{"formula": "WIr4Al3", "sg": "#123", "case": "same cell size and shape as WCu4Al3", "xc": "r2SCAN+SOC", "density of states within about 0.2 eV of the Fermi level [states/eV per atom]": 0.281}
{"formula": "CsYMnS3", "sg": "#63", "xc": "r2SCAN+rVV10", "largest spin moment within a sphere [μB]": 4.00}
{"formula": "PbS", "sg": "Pm-3m", "xc": "HSE06 + SOC", "undoped Seebeck coefficient with scattering by density of states (300 K) [μV/K]": -22, "undoped Seebeck coefficient with scattering by density of states (600 K) [μV/K]": -74, "undoped Seebeck coefficient with scattering by density of states (900 K) [μV/K]": -76}
{"formula": "CsK2ScF6", "sg": "P21/c", "xc": "r2SCAN meta-GGA", "energy of formation [eV/atom]": -3.54}